Crystal	Space group	Functional	Hyperbolic window width ΔE [eV]	CIELAB chroma	L*	a*	CIE b*	Smallest principal plasma frequency ħω_p [eV]
Zr5C3As2	R-3m	r²SCAN	0.37	3	74	-3	2	1.91
Y5As3	P6_3/mcm	r²SCAN	0.00	7	67	5	4	2.14
PdCu3Zn4	I4/mmm	r²SCAN	0.00	36	91	-1	36	6.56
YMg3Pd4GeSb3	P-43m	r2SCAN+rVV10	0.00	24	53	15	-18	4.16
Nb3Si	I-4	r²SCAN	0.00	2	80	1	2	1.49
eta-carbide W4Ni2C	-	r²SCAN	0.00	4	79.5	0.00	4	3.66